DFT-r2SCAN gives ZnInF5 [C2/c] a vibrational entropy (50 K) of 17.5 J/(mol K), a vibrational entropy (100 K) of 57.4 J/(mol K), a vibrational entropy (200 K) of 131.6 J/(mol K), a vibrational entropy (298 K) of 188.3 J/(mol K), a vibrational entropy (600 K) of 300.3 J/(mol K) and a vibrational entropy (1000 K) of 387.1 J/(mol K). PBEsol+DMFT predicts that tetragonal Ti2AlSb3 [P-4m2] has an electronic heat capacity coefficient γ of 7.404 mJ/(mol K²). r2SCAN+rVV10 predicts that monoclinic lithium tetrabromogallate (LiGaBr4) [P21/c] has a vibrational entropy (50 K) of 50.4 J/(mol K), a vibrational entropy (100 K) of 111.6 J/(mol K), a vibrational entropy (200 K) of 196.2 J/(mol K), a vibrational entropy (298 K) of 252.0 J/(mol K), a vibrational entropy (600 K) of 354.0 J/(mol K) and a vibrational entropy (1000 K) of 429.6 J/(mol K). DFT-r2SCAN predicts that hexagonal ZnGa11 [P6/mmm] has an energy above hull of 162 meV/atom, a cohesive energy of 2.56 eV/atom, a states at Fermi level of 0.36 per eV per atom, an unenhanced Sommerfeld coefficient of 10.2 mJ/(mol K²) and a density of 6.45 g/cm³. PBEsol+DMFT predicts that IrNi5 [C2/m] (-1.6% uniaxial strain along [001]) has an electronic heat capacity coefficient γ of 41.478 mJ/(mol K²). PBEsol+DMFT gives tetragonal Ir8Cu(110) surface [I4/mmm] (5.7 Å thick film) an electronic heat capacity coefficient γ of 20.070 mJ/(mol K²). DFT-r2SCAN predicts that tetragonal YPdSn3 [I4mm] has an energy above hull of 199 meV/atom, a cohesive energy of 4.00 eV/atom, a states at Fermi level of 0.27 per eV per atom, an unenhanced Sommerfeld coefficient of 3.15 mJ/(mol K²), a density of 7.27 g/cm³ and a formation energy with spin-orbit coupling of -0.399 eV/atom. DFT-r2SCAN predicts that Y3Zn3Al8 [Immm] has an energy above hull of 55 meV/atom, a cohesive energy of 3.65 eV/atom, a states at Fermi level of 0.31 per eV per atom, an unenhanced Sommerfeld coefficient of 10.1 mJ/(mol K²) and a density of 4.30 g/cm³.